Calculated properties

- amorphous aluminum hafnium silicon oxide (Hf/(Al+Hf+Si) = 0.37, Si/(Al+Hf+Si) = 0.25): r2SCAN+rVV10 (remark: a learned potential made the glass) density 5.370 g/cm3, Young's modulus E 118.904 GPa, average coordination number of the cations 4.958, average bond distance 1.906 Å, formation energy relative to the pure elements -3.320 eV/atom
- amorphous gallium tin oxide (Sn/(Ga+Sn) = 0.4): r2SCAN+rVV10 (remark: a learned potential made the glass) density 5.918 g/cm3, Young's modulus E 123.468 GPa, average coordination number of the cations 5.141, average bond distance 1.975 Å, formation energy relative to the pure elements -1.881 eV/atom
- Co3CuIn2 (P3m1): PBEsol density 9.141 g/cm3, mean nearest-neighbor separation 2.519 Å, unit-cell parameter a 2.834 Å, cell parameter along the c axis 12.28 Å, average distance from the Co site to its 12 nearest neighbors 2.697 Å
- Ti2V2C3 (R-3m): r²SCAN density 5.205 g/cm3, mean nearest-neighbor separation 2.061 Å, unit-cell parameter a 3.016 Å, cell parameter along the c axis 28.39 Å, average distance from the V site to its 6 nearest neighbors 2.107 Å